DFT results

Hf2ZrCN2 (#139) | GGA-PBE | conventional cell volume (12 atoms) 145.9 Å³ | volume per atom 12.16 Å³
V2Cr2Al5 (Immm) | GGA-PBEsol | conventional cell volume 248.0 Å³ | number of atoms in the cell 18
Cs2Co2O5 (#8) | r²SCAN+U | conventional cell volume 405.9 Å³ | number of atoms in the cell 18
CsBiO2 (#15) | GGA-PBE | conventional cell volume (16 atoms) 420.1 Å³ | volume per atom 26.25 Å³
HfTi2S6 (#162) | r²SCAN+D3(BJ) | conventional cell volume (Z = 1) 181.6 Å³
Mg4VO5 (#87) | PET-OMat-S (machine-learned potential) (remark: not the ground state) | conventional cell volume (20 atoms) 197.8 Å³ | volume per atom 9.888 Å³
Cs2CdSnTe4 (I-42m) | GGA-PBEsol | conventional cell volume 605.6 Å³ | number of formula units Z 2
Sr2CuZn2 (#12) | r²SCAN+rVV10 | conventional cell volume 522.2 Å³ | number of formula units Z 4
Bi2O2S (#58) | r²SCAN | conventional cell volume 180.8 Å³ | number of formula units Z 2 | volume per atom 18.08 Å³
Sr2FeTaO6 (#14) | r²SCAN+U | conventional cell volume (20 atoms) 250.6 Å³ | volume per atom 12.53 Å³
Sc6PtGa5 (Cmmm) | r²SCAN | conventional cell volume 445.0 Å³ | number of formula units Z 2
ordered Cd0.75Zn0.25S (#215) | r²SCAN | conventional cell volume 190.4 Å³ | number of atoms in the cell 8
AgInRuH6 (#149) | SevenNet-0+D3(BJ) (machine-learned potential) | conventional cell volume (9 atoms) 90.13 Å³
SmIr2B2 (#70) | r²SCAN | conventional cell volume 592.8 Å³ | number of atoms in the cell 40 | volume per atom 14.82 Å³
ordered NaMg0.5Zn0.5As (#115) | AM05 | conventional cell volume (6 atoms) 130.2 Å³
Mg2SeI2 (P-3m1) | rev-vdW-DF2 | conventional cell volume (5 atoms) 141.3 Å³